DFT results

Crystal & Symmetry & Theory & Mixing enthalpy with respect to Cm Al2PSb and Cm In2PSb [meV per atom] \\
\hline
ordered Al0.75In0.25P0.5Sb0.5 & Cm, monoclinic & DFT (r2SCAN) & 16.27 \\